Simulation summary

monoclinic V4Ti2Si3C3 (C2/c) / r2SCAN / wavelength of the dip in reflectivity 420 nm / dip reflectivity R_dip 41 %
cubic CuNiHfMg (F-43m) / r2SCAN / wavelength of the dip in reflectivity 510 nm / dip reflectivity R_dip 37 %
tetragonal Al2GaZnYb (I4mm) / r2SCAN / wavelength of the dip in reflectivity 720 nm / dip reflectivity R_dip 45 %
rhombohedral Ir4Zr2MgY (R-3m) / r2SCAN / wavelength of the dip in reflectivity 510 nm / dip reflectivity R_dip 40 %
ScZr2Ir3 (P-3m1) / r2SCAN / wavelength of the dip in reflectivity 530 nm / dip reflectivity R_dip 34 %
tetragonal Al2ScLa2 (P4/mbm) / r2SCAN / wavelength of the dip in reflectivity 630 nm / dip reflectivity R_dip 50 %
tetragonal La4CaTe5 (I4/mmm) / r2SCAN+rVV10 / wavelength of the dip in reflectivity 510 nm / dip reflectivity R_dip 12 %
Hf5Rh6Au (Immm) / r2SCAN / wavelength of the dip in reflectivity 530 nm / dip reflectivity R_dip 41 %
Sc8As3SeS4 (R-3m) / r2SCAN / wavelength of the dip in reflectivity 680 nm / dip reflectivity R_dip 19 %
trigonal In2Mg2LaBa (P-3m1) / r2SCAN / wavelength of the dip in reflectivity 700 nm / dip reflectivity R_dip 51 %
TaPdPt3 (C2/c) / r2SCAN / wavelength of the dip in reflectivity 560 nm / dip reflectivity R_dip 53 %
Ba3Nb2O5S2 (I4/mmm) / r2SCAN / wavelength of the dip in reflectivity 650 nm / dip reflectivity R_dip 3 %
La4GaTeS2 (P2/m) / r2SCAN+rVV10 / wavelength of the dip in reflectivity 390 nm / dip reflectivity R_dip 20 %
tetragonal SnRuZr (P4/nmm) / r2SCAN / wavelength of the dip in reflectivity 450 nm / dip reflectivity R_dip 46 %
Ba2Ag4Zn3Ga (P-4m2) / r2SCAN / wavelength of the dip in reflectivity 650 nm / dip reflectivity R_dip 69 %
trigonal In2NbTa3C2 (P3m1) / r2SCAN / wavelength of the dip in reflectivity 620 nm / dip reflectivity R_dip 45 %
tetragonal InZnZr2 (P4/mmm) / r2SCAN / wavelength of the dip in reflectivity 610 nm / dip reflectivity R_dip 45 %
monoclinic PtPdRh6 (C2/m) / r2SCAN / wavelength of the dip in reflectivity 400 nm / dip reflectivity R_dip 75 %
rhombohedral NbZr3Te8 (R-3m) / r2SCAN+rVV10 / wavelength of the dip in reflectivity 520 nm / dip reflectivity R_dip 25 %
cubic RuLu (Pm-3m) / r2SCAN / wavelength of the dip in reflectivity 390 nm / dip reflectivity R_dip 34 %
tetragonal Re3Nd2Si5 (P4/mnc) / r2SCAN / wavelength of the dip in reflectivity 400 nm / dip reflectivity R_dip 40 %
tetragonal Rh2HfY2 (P4/mbm) / r2SCAN / wavelength of the dip in reflectivity 620 nm / dip reflectivity R_dip 50 %
tetragonal Rh5HfP (P4/mmm) / r2SCAN / wavelength of the dip in reflectivity 630 nm / dip reflectivity R_dip 49 %
cubic Pt3SrO4 (Pm-3n) / r2SCAN / wavelength of the dip in reflectivity 490 nm / dip reflectivity R_dip 27 %
Zn3Al13 (Amm2) / r2SCAN / wavelength of the dip in reflectivity 700 nm / dip reflectivity R_dip 80 %
hexagonal niobium mononitride (P-62m) / r2SCAN / wavelength of the dip in reflectivity 680 nm / dip reflectivity R_dip 42 %
Y4IrAl (F-43m) / r2SCAN / wavelength of the dip in reflectivity 650 nm / dip reflectivity R_dip 44 %
YRu2RhB2 (Cmmm) / r2SCAN / wavelength of the dip in reflectivity 580 nm / dip reflectivity R_dip 42 %
tetragonal GaZn4La2Ge3 (P-4m2) / r2SCAN / wavelength of the dip in reflectivity 410 nm / dip reflectivity R_dip 55 %
La5Cu4Ag (P4/mmm) / r2SCAN / wavelength of the dip in reflectivity 560 nm / dip reflectivity R_dip 48 %
tetragonal Nb6Ta (I4/mmm) / r2SCAN / wavelength of the dip in reflectivity 580 nm / dip reflectivity R_dip 51 %
Y3Zr3IrTe2 (P-62m) / r2SCAN / wavelength of the dip in reflectivity 450 nm / dip reflectivity R_dip 38 %